Computed values

At the r2SCANh level, CdCa2O2I2 (space group #12) shows an onset of strong absorption (10 per μm) of 4.787 eV, a reflectance at 589 nm of 12.54 %, a refractive index at 589 nm of 2.097, an extinction coefficient at 589 nm of 0.000, a refractive index at 193 nm of 2.626 and an extinction coefficient at 193 nm of 1.110. According to SCAN, Cd3BeTeS3 (space group #38) has an onset of strong absorption (10 per μm) of 3.149 eV, a reflectance at 589 nm of 21.00 %, a refractive index at 589 nm of 2.685, an extinction coefficient at 589 nm of 0.130, a refractive index at 193 nm of 2.098 and an extinction coefficient at 193 nm of 1.868. At the LC-ωPBE level, Ag2SrF8 (space group #97) shows an onset of strong absorption (10 per μm) of 9.952 eV, a reflectance at 589 nm of 3.126 %, a refractive index at 589 nm of 1.429, an extinction coefficient at 589 nm of 0.000, a refractive index at 193 nm of 1.503 and an extinction coefficient at 193 nm of 0.000. According to DD-RSH-CAM, TiS2O6 (space group #164) has an onset of strong absorption (10 per μm) of 5.080 eV, a reflectance at 589 nm of 10.56 %, a refractive index at 589 nm of 1.963, an extinction coefficient at 589 nm of 0.000, a refractive index at 193 nm of 2.736 and an extinction coefficient at 193 nm of 0.959. According to DFT-HSE06, HgCN2 (space group #14) (under biaxial strain of -1.5% in the (001) plane) has an onset of strong absorption (10 per μm) of 4.079 eV, a reflectance at 589 nm of 14.10 %, a refractive index at 589 nm of 2.203, an extinction coefficient at 589 nm of 0.000, a refractive index at 193 nm of 2.117 and an extinction coefficient at 193 nm of 0.664. At the r2SCAN+rVV10 level, WMo3Se12 (space group #8) shows an onset of strong absorption (10 per μm) of 1.172 eV, a reflectance at 589 nm of 40.51 %, a refractive index at 589 nm of 3.510, an extinction coefficient at 589 nm of 1.806, a refractive index at 193 nm of 1.147 and an extinction coefficient at 193 nm of 1.447. According to MS-B86bl, cubic CdKF3 has an onset of strong absorption (10 per μm) of 5.463 eV, a reflectance at 589 nm of 3.757 %, a refractive index at 589 nm of 1.481, an extinction coefficient at 589 nm of 0.000, a refractive index at 193 nm of 1.711 and an extinction coefficient at 193 nm of 0.404. Measurements on CdKF3 (Pnma) find a refractive index of 1.46 (at 589 nm). At the DFT-HSE06 level, GaAlTe3 (space group #25) (superlattice with 2/2 periodicity) shows an onset of strong absorption (10 per μm) of 3.214 eV, a reflectance at 589 nm of 22.16 %, a refractive index at 589 nm of 2.779, an extinction coefficient at 589 nm of 0.001, a refractive index at 193 nm of 1.779 and an extinction coefficient at 193 nm of 2.181. According to DFT-HSE06, FeK2FCl4 (space group #123) (remark: not the ground state) has an onset of strong absorption (10 per μm) of 3.681 eV, a reflectance at 589 nm of 7.162 %, a refractive index at 589 nm of 1.731, an extinction coefficient at 589 nm of 0.000, a refractive index at 193 nm of 1.403 and an extinction coefficient at 193 nm of 0.265. At the rev-vdW-DF2 level, PICl6 (space group P-421m) shows an onset of strong absorption (10 per μm) of 3.382 eV, a reflectance at 589 nm of 18.12 %, a refractive index at 589 nm of 2.430, an extinction coefficient at 589 nm of 0.326, a refractive index at 193 nm of 2.022 and an extinction coefficient at 193 nm of 0.680. According to GW (G₀W₀@HSE06), AuNCO (space group #6) has an onset of strong absorption (10 per μm) of 2.245 eV, a reflectance at 589 nm of 24.83 %, a refractive index at 589 nm of 2.924, an extinction coefficient at 589 nm of 0.402, a refractive index at 193 nm of 2.253 and an extinction coefficient at 193 nm of 1.611. According to GW (G₀W₀@HSE06), wolframite NbInO4 (+1% axial strain in the [010] direction) has an onset of strong absorption (10 per μm) of 5.609 eV, a reflectance at 589 nm of 12.81 %, a refractive index at 589 nm of 2.115, an extinction coefficient at 589 nm of 0.000, a refractive index at 193 nm of 3.122 and an extinction coefficient at 193 nm of 1.169.